Simulation summary

Crystal & Symmetry & Method & Remark & Result \\
\hline
Sc4Bi3 & I-43d, No. 220 & r2SCAN+rVV10 & - & single-crystal elastic constant C11 126 GPa; single-crystal elastic constant C12 41.5 GPa; single-crystal elastic constant C44 31.2 GPa \\
MnRhS4 & P21/c, No. 14 & r2SCAN meta-GGA & - & single-crystal elastic constant C44 101 GPa; single-crystal elastic constant C55 104 GPa; single-crystal elastic constant C66 104 GPa; single-crystal elastic constant C15 -2.8 GPa; single-crystal elastic constant C25 -2.8 GPa; single-crystal elastic constant C35 10.5 GPa \\
K4P4O12·2H2O & P-1, No. 2 & r2SCAN meta-GGA & - & single-crystal elastic constant C45 -0.2 GPa; single-crystal elastic constant C46 0.7 GPa; single-crystal elastic constant C56 -1.4 GPa \\
Se & C2221, No. 20 & r2SCAN+rVV10 and r2SCAN & - & single-crystal elastic constant C44 13.7 GPa; single-crystal elastic constant C55 3.1 GPa; single-crystal elastic constant C66 4.0 GPa \\
Ca6Ag5Bi & Immm, No. 71 & r2SCAN meta-GGA & - & single-crystal elastic constant C44 20.1 GPa; single-crystal elastic constant C55 17.7 GPa; single-crystal elastic constant C66 24.7 GPa \\
LiGdSeS & R3m, No. 160 & r2SCAN meta-GGA & - & single-crystal elastic constant C11 101 GPa; single-crystal elastic constant C12 31.4 GPa; single-crystal elastic constant C13 21.3 GPa; single-crystal elastic constant C33 68.0 GPa; single-crystal elastic constant C44 16.2 GPa; single-crystal elastic constant C14 -7.7 GPa \\
Ca4Ta6O19 & I23, No. 197 & r2SCAN meta-GGA & - & single-crystal elastic constant C11 208 GPa; single-crystal elastic constant C12 50.2 GPa; single-crystal elastic constant C44 15.6 GPa \\
Cs2NpBr6 & Fm-3m, No. 225 & r2SCAN+rVV10 & - & single-crystal elastic constant C11 21.9 GPa; single-crystal elastic constant C12 11.5 GPa; single-crystal elastic constant C44 9.7 GPa \\
C15H14O3 & Pc & r2SCAN+rVV10 & - & single-crystal elastic constant C44 3.1 GPa; single-crystal elastic constant C55 15.1 GPa; single-crystal elastic constant C66 1.8 GPa; single-crystal elastic constant C15 14.6 GPa; single-crystal elastic constant C25 -0.7 GPa; single-crystal elastic constant C35 2.8 GPa \\
CaLa2Bi9 & P4/mmm, No. 123 & r2SCAN+rVV10 & - & single-crystal elastic constant C11 66.4 GPa; single-crystal elastic constant C12 53.1 GPa; single-crystal elastic constant C13 50.5 GPa; single-crystal elastic constant C33 64.6 GPa; single-crystal elastic constant C44 20.0 GPa; single-crystal elastic constant C66 25.1 GPa \\
RhAsP & P21, No. 4 & r2SCAN meta-GGA & - & single-crystal elastic constant C11 305 GPa; single-crystal elastic constant C12 75.8 GPa; single-crystal elastic constant C13 88.2 GPa; single-crystal elastic constant C22 383 GPa; single-crystal elastic constant C23 72.3 GPa; single-crystal elastic constant C33 316 GPa \\
CaB12H12 & C2/c, No. 15 & r2SCAN meta-GGA & elastically unstable & single-crystal elastic constant C44 8.7 GPa; single-crystal elastic constant C55 16.9 GPa; single-crystal elastic constant C66 -0.6 GPa; single-crystal elastic constant C15 0.6 GPa; single-crystal elastic constant C25 -0.6 GPa; single-crystal elastic constant C35 -2.1 GPa \\
MgGa3 & Pm-3m, No. 221 & r2SCAN meta-GGA & - & single-crystal elastic constant C11 85.4 GPa; single-crystal elastic constant C12 44.9 GPa; single-crystal elastic constant C44 14.7 GPa \\
Ca4AsPO & I4mm, No. 107 & r2SCAN meta-GGA & - & single-crystal elastic constant C11 143 GPa; single-crystal elastic constant C12 22.7 GPa; single-crystal elastic constant C13 31.4 GPa; single-crystal elastic constant C33 114 GPa; single-crystal elastic constant C44 42.7 GPa; single-crystal elastic constant C66 43.1 GPa \\
Cu5Si & Amm2, No. 38 & r2SCAN meta-GGA & - & single-crystal elastic constant C11 288 GPa; single-crystal elastic constant C12 118 GPa; single-crystal elastic constant C13 96.9 GPa; single-crystal elastic constant C22 193 GPa; single-crystal elastic constant C23 156 GPa; single-crystal elastic constant C33 235 GPa \\
Zr6IrZn5 & Cmmm, No. 65 & r2SCAN meta-GGA & - & single-crystal elastic constant C11 207 GPa; single-crystal elastic constant C12 61.3 GPa; single-crystal elastic constant C13 109 GPa; single-crystal elastic constant C22 208 GPa; single-crystal elastic constant C23 110 GPa; single-crystal elastic constant C33 160 GPa \\
SrSb2F12 & P-1, No. 2 & r2SCAN+rVV10 & - & single-crystal elastic constant C11 67.6 GPa; single-crystal elastic constant C12 13.4 GPa; single-crystal elastic constant C13 14.2 GPa; single-crystal elastic constant C22 55.7 GPa; single-crystal elastic constant C23 17.4 GPa; single-crystal elastic constant C33 44.8 GPa \\
Sr2SnS4 & Ama2, No. 40 & r2SCAN+rVV10 & - & single-crystal elastic constant C11 61.9 GPa; single-crystal elastic constant C12 24.1 GPa; single-crystal elastic constant C13 31.8 GPa; single-crystal elastic constant C22 51.8 GPa; single-crystal elastic constant C23 17.3 GPa; single-crystal elastic constant C33 89.2 GPa \\
Nb4AlC2 & Cmcm & r2SCAN meta-GGA & - & single-crystal elastic constant C44 97.7 GPa; single-crystal elastic constant C55 151 GPa; single-crystal elastic constant C66 176 GPa \\
HfTiMoZn & P4mm, No. 99 & r2SCAN meta-GGA & - & single-crystal elastic constant C11 215 GPa; single-crystal elastic constant C12 117 GPa; single-crystal elastic constant C13 96.4 GPa; single-crystal elastic constant C33 173 GPa; single-crystal elastic constant C44 31.3 GPa; single-crystal elastic constant C66 62.1 GPa \\
C8H34Co4N4O18P6 & P-1 & r2SCAN+rVV10 & - & single-crystal elastic constant C24 1.0 GPa; single-crystal elastic constant C25 -0.1 GPa; single-crystal elastic constant C26 1.8 GPa; single-crystal elastic constant C34 2.1 GPa; single-crystal elastic constant C35 -2.3 GPa; single-crystal elastic constant C36 1.7 GPa \\
C8H7CoN3OS2 & P-1, No. 2 & r2SCAN+rVV10 & - & single-crystal elastic constant C45 -2.5 GPa; single-crystal elastic constant C46 -1.1 GPa; single-crystal elastic constant C56 -0.3 GPa \\
Rb3FeO3 & C2/m, No. 12 & r2SCAN+U & - & single-crystal elastic constant C11 79.2 GPa; single-crystal elastic constant C12 19.2 GPa; single-crystal elastic constant C13 42.6 GPa; single-crystal elastic constant C22 56.7 GPa; single-crystal elastic constant C23 23.8 GPa; single-crystal elastic constant C33 56.0 GPa \\
SrCu3Au2 & P6/mmm, No. 191 & r2SCAN meta-GGA & - & single-crystal elastic constant C11 134 GPa; single-crystal elastic constant C12 66.7 GPa; single-crystal elastic constant C13 79.1 GPa; single-crystal elastic constant C33 192 GPa; single-crystal elastic constant C44 38.0 GPa \\
ordered Ba0.375Sr0.375Ca0.25 & Immm, No. 71 & r2SCAN meta-GGA & - & single-crystal elastic constant C11 12.9 GPa; single-crystal elastic constant C12 9.9 GPa; single-crystal elastic constant C13 10.5 GPa; single-crystal elastic constant C22 13.1 GPa; single-crystal elastic constant C23 10.3 GPa; single-crystal elastic constant C33 13.7 GPa \\
Ba2Pd6ZnAs & C2/m & r2SCAN meta-GGA & - & single-crystal elastic constant C46 -11.7 GPa \\
SrTa2S6 & C2/m & r2SCAN+rVV10 & - & single-crystal elastic constant C46 1.9 GPa \\
La5C2Cl9 & P-1, No. 2 & r2SCAN meta-GGA & - & single-crystal elastic constant C44 15.0 GPa; single-crystal elastic constant C55 13.3 GPa; single-crystal elastic constant C66 18.7 GPa; single-crystal elastic constant C14 1.5 GPa; single-crystal elastic constant C15 -1.3 GPa; single-crystal elastic constant C16 3.8 GPa \\
Mg6GaBi & Amm2 & r2SCAN meta-GGA & - & single-crystal elastic constant C44 15.8 GPa; single-crystal elastic constant C55 8.5 GPa; single-crystal elastic constant C66 11.4 GPa \\
CuInZrTe2S & Cmcm & r2SCAN meta-GGA & - & single-crystal elastic constant C44 17.8 GPa; single-crystal elastic constant C55 24.1 GPa; single-crystal elastic constant C66 20.0 GPa \\
Ca3Ga2O6 & I4/mmm, No. 139 & r2SCAN meta-GGA & - & single-crystal elastic constant C11 198 GPa; single-crystal elastic constant C12 176 GPa; single-crystal elastic constant C13 68.7 GPa; single-crystal elastic constant C33 247 GPa; single-crystal elastic constant C44 61.0 GPa; single-crystal elastic constant C66 121 GPa \\
CaH4P2O8 & P-1, No. 2 & r2SCAN meta-GGA & - & single-crystal elastic constant C45 -7.3 GPa; single-crystal elastic constant C46 -6.1 GPa; single-crystal elastic constant C56 1.0 GPa \\